At the r2SCAN+rVV10 level, Cu₅AgP₂ [R3m] shows a density of 7.03 g/cm³, an energy above competing phases of 164 meV/atom, a cohesive energy of 3.79 eV/atom and a states at Fermi level of 0.43 per eV per atom.
According to r2SCAN, Dy₃Os [Pnma] has a density of 10.71 g/cm³ and a states at Fermi level of 0.60 per eV per atom.